Simulation summary

Pd5 Sc1 Te1 in P4/mmm by DFT (r2SCAN) => hull distance 17 meV/atom, cohesive energy per atom 4.47 eV/atom, DOS at E_F 0.47 per eV per atom, band-structure Sommerfeld coefficient γ_band 7.84 mJ/(mol K²), mass density 9.58 g cm⁻³, formation energy per atom including spin-orbit coupling -0.630 eV/atom
Ag5 Sn3 in Cmcm by DFT (r2SCAN) => hull distance 115 meV/atom, cohesive energy per atom 2.90 eV/atom, DOS at E_F 0.37 per eV per atom, band-structure Sommerfeld coefficient γ_band 6.88 mJ/(mol K²), mass density 8.94 g cm⁻³, formation energy per atom including spin-orbit coupling 0.117 eV/atom
CaNi5 in Imma by DFT (r2SCAN) => hull distance 1 meV/atom, cohesive energy per atom 4.30 eV/atom, DOS at E_F 0.87 per eV per atom, band-structure Sommerfeld coefficient γ_band 12.36 mJ/(mol K²), mass density 6.90 g cm⁻³; vs lab value: CaNi5 (CaCu5 type, P6/mmm): density 6.61 g/cm³ (calculated from lattice parameters)
Y2Al2Sn in Cmmm by DFT (r2SCAN) => hull distance 92 meV/atom, cohesive energy per atom 4.34 eV/atom, DOS at E_F 0.34 per eV per atom, band-structure Sommerfeld coefficient γ_band 3.95 mJ/(mol K²), mass density 5.06 g cm⁻³, formation energy per atom including spin-orbit coupling -0.598 eV/atom